Calculated properties

Compound  Space group  Theory  Remark  Result
WCo$_{2}$Ni  I4/mmm, no. 139  EAM (force field)  doubtful: it relaxed to a cell whose proportions differ from the given one's by over 8%; without LO-TO splitting  maximum zone-center phonon frequency (no LO-TO splitting) 289 cm^-1
HgCdS2  R3m  r2SCAN+rVV10  -  V$_{zz}$ at the Cd nucleus 0.60 ×10²¹ V/m²; asymmetry parameter η of the Cd EFG tensor 0.00
K$_{3}$Ca$_{2}$F$_{7}$  I4/mmm, no. 139  PET-MAD-S 1.6 (machine-learned potential)  -  Voigt–Reuss–Hill shear modulus 25.02 GPa; polycrystalline Young's modulus (Hill) 63.70 GPa; C$_{11}$ 112.4 GPa; C$_{12}$ 12.75 GPa; C$_{13}$ 17.41 GPa; C$_{33}$ 101.5 GPa
WMoSe4  Cmm2  r2SCAN + spin-orbit coupling  The undoped crystal's own electrons and holes change the coefficient by 10 μV/K or more up to 10¹⁸ per cm³ at 900 K, and the second set's often at heavier doping and lower temperature too. Those values hang on the gap, and on giving electrons and holes the same relaxation time. r2SCAN usually makes a gap too narrow. HSE06 gives these bands a gap of 1.43 eV  S (undoped, 600 K) -125 uV/K; S (undoped, 900 K) -71 uV/K
ordered LuAl$_{0.5}$In$_{0.5}$O$_{3}$  P2$_{1}$/c, no. 14  r²SCAN  -  ρ$_{calc}$ 8.707 g cm⁻³; avg. NN distance r$_{NN}$ 1.992 Å; unit cell dimension a 5.242 Å; cell parameter along the b axis 5.565 Å; lattice parameter c 9.288 Å; lattice parameter β (conventional cell) 124.2 °
Ac$_{2}$RuO$_{6}$  P2$_{1}$/c, no. 14  r²SCAN  -  depth of the opposite-spin VBM below the overall VBM 0.79 eV; CBM offset between the two spin channels 0.52 eV
Sr$_{2}$VCl$_{6}$  P2$_{1}$/c, no. 14  HSE06  -  calculated band-gap energy 4.41 eV
La$_{2}$MgRh$_{2}$  Immm, no. 71  r²SCAN  -  ρλ product along the least favorable axis 17.6 ×10⁻¹⁶ Ω m²